crystal	symmetry	theory	E_above_hull [meV/atom]	E_coh [eV per atom]	density of states at the Fermi energy [per eV per atom]	bare Sommerfeld coefficient [mJ/(mol K²)]	crystallographic density Dx [g/cm^3]	ΔHf (incl. SOC) [eV per atom]
Cu2HgSnSe2S2	C2	r2SCAN meta-GGA	20	3.17	0.005	0.104	6.05	-0.360